DFT-PBE predicts that Cu$_{3}$Pt$_{3}$Si$_{2}$ (#47) has a unit-cell volume of 108.4 Å³ and a number of formula units Z of 1.
DFT-PBEsol gives AsLaO$_{6}$Pt (#149) a unit-cell volume (9 atoms) of 116.1 Å³.
r2SCAN+U gives Co$_{2}$Cs$_{3}$O$_{5}$ (#8) a unit-cell volume (20 atoms) of 407.2 Å³.
DFT (r2SCAN) gives BeGe$_{2}$N$_{4}$Zn (#82) a unit-cell volume of 164.4 Å³ and a number of formula units Z of 2.
DFT-PBEsol gives orthorhombic TiNiSi (Pnma) a unit-cell volume of 153.5 Å³ and a number of atoms in the cell of 12.
PET-MAD-S 1.6 (machine-learned potential) gives CdPb2SnTe4 (P2/m) a unit-cell volume of 261.1 Å³ and a number of atoms in the cell of 8.
MACE-MPA-0 (machine-learned potential) gives YInAl2O6 (P-3m1) a unit-cell volume (Z = 1) of 116.8 Å³ and a volume per atom of 11.68 Å³.
DFT (r2SCAN) gives YFe5P3 (Pnma) a unit-cell volume of 479.2 Å³ and a number of formula units Z of 4.
DFT (r2SCAN) gives Al$_{6}$AsP$_{3}$Sc$_{2}$ (#38) a unit-cell volume of 433.8 Å³, a number of formula units Z of 2 and a volume per atom of 18.08 Å³.
DFT (r2SCAN) predicts that Bi$_{2}$Mg$_{8}$Sn (#12) has a unit-cell volume of 529.8 Å³ and a number of formula units Z of 2.
DFT (r2SCAN) predicts that Al$_{4}$Au$_{6}$Ca (#187) has a unit-cell volume of 199.6 Å³ and a number of formula units Z of 1.
PET-OMat-S+D3(BJ) (machine-learned potential) predicts that InN$_{4}$Sc$_{2}$Y (#25) has a unit-cell volume (Z = 1) of 99.27 Å³.
PET-MAD-S 1.6 (machine-learned potential) predicts that BeCsP (#187) has a unit-cell volume (3 atoms) of 72.21 Å³ and a volume per atom of 24.07 Å³.
DFT (r2SCAN) predicts that Li$_{7}$N$_{2}$Zr (#164) has a unit-cell volume of 164.3 Å³ and a number of atoms in the cell of 10.
DFT (r2SCAN) gives iron(III) selenide (Fe$_{2}$Se$_{3}$) (#9) a unit-cell volume (20 atoms) of 488.0 Å³ and a volume per atom of 24.40 Å³.
r2SCAN+rVV10 predicts that MnNpSe$_{5}$Sr$_{2}$ (#36) has a unit-cell volume (Z = 4) of 972.0 Å³.
DFT (r2SCAN) predicts that Ba$_{2}$O$_{4}$V (#14) has a unit-cell volume of 483.8 Å³ and a number of formula units Z of 4.
DFT (r2SCAN) gives Au$_{5}$Ga$_{3}$Y$_{2}$ (#36) a unit-cell volume (40 atoms) of 770.4 Å³ and a volume per atom of 19.26 Å³.
SevenNet-0 (machine-learned potential) predicts that Ge$_{5}$Pb$_{4}$Sn (#119) has a unit-cell volume of 661.8 Å³, a number of formula units Z of 2 and a volume per atom of 33.09 Å³.
EAM (force field) predicts that Co$_{2}$Fe$_{4}$NiPt (#12) has a unit-cell volume (Z = 2) of 184.4 Å³ and a volume per atom of 11.52 Å³.
DFT-PBEsol gives HfO$_{6}$PbSr$_{2}$ (#14) a unit-cell volume of 280.1 Å³ and a number of formula units Z of 2.
DFT-PBEsol predicts that Mo3InC2 (P63/mmc) has a unit-cell volume (12 atoms) of 155.5 Å³ and a volume per atom of 12.96 Å³.
DFT (r2SCAN) predicts that HgSc4As4Se (R3m) has a unit-cell volume (hexagonal axes) of 854.6 Å³, a number of formula units Z of 3 and a volume per atom of 28.49 Å³.
r2SCAN+rVV10 predicts that HgSn6 (Cmcm) has a unit-cell volume of 902.2 Å³, a number of formula units Z of 4 and a volume per atom of 32.22 Å³.